Calculated properties

compound; space group; case; theory; remark; result
C6H12Cl2GeSe2; Cmc21, orthorhombic; -; r2SCAN+rVV10; -; "pressure coefficient of the band gap dE_g/dP -150 meV/GPa; theoretical band gap volume deformation potential 1.82 eV; theoretical slope of the minimum direct gap vs. ln(V/V_0) 1.34 eV; K 12.1 GPa"
covellite cupric sulfide; -; n-type carriers; r2SCAN + SOC; The undoped crystal's own electrons and holes change the coefficient by 10 μV/K or more up to 10²¹ per cm³ at 300 K, up to 10²¹ at 600 K and up to 10²¹ at 900 K, and the second set's often at heavier doping and lower temperature too. Those values, of which some even have their sign reversed, hang on the overlap, and on giving electrons and holes the same relaxation time. r2SCAN can close a real gap. HSE06 gives these bands no gap; "thermopower at 300 K for a doping level of 1e+18 cm⁻³ 8 μV K⁻¹; thermopower at 300 K for a doping level of 1e+19 cm⁻³ 8 μV K⁻¹; thermopower at 300 K for a doping level of 1e+20 cm⁻³ 8 μV K⁻¹; thermopower at 300 K for a doping level of 1e+21 cm⁻³ 9 μV K⁻¹"